Calculated properties

formula  space group  theory  result
RbZnSbCl6  P312  HSE  volume of the conventional unit cell 287.3 Å³; number of atoms in the cell 9; volume per atom 31.93 Å³
ordered Ge0.5Si0.5O2  I41md, tetragonal  GGA-PBEsol  volume of the conventional unit cell 207.2 Å³; number of atoms in the cell 24
low-temperature orthorhombic La2NiO4  -  r2SCAN+U+rVV10  volume of the conventional unit cell 377.7 Å³; number of formula units Z 4
V6Mo3ZnW2  Immm, orthorhombic  HSE03  volume of the conventional unit cell 338.9 Å³; number of formula units Z 2
Nb2PdS4  R-3m, rhombohedral  r2SCAN+rVV10  volume of the conventional unit cell (hexagonal axes) 369.0 Å³; number of atoms in the cell 21; volume per atom 17.57 Å³
Cd2ZnTe3  P3m1, trigonal  GGA-PBEsol  volume of the conventional unit cell 385.0 Å³; number of formula units Z 2
Li3UN3  Pm-3m, cubic  r²SCAN  volume of the conventional unit cell (7 atoms) 82.81 Å³
BaTiIr6Si4  P6/mmm, hexagonal  MACE-MPA-0 (machine-learned potential)  volume of the conventional unit cell (12 atoms) 198.4 Å³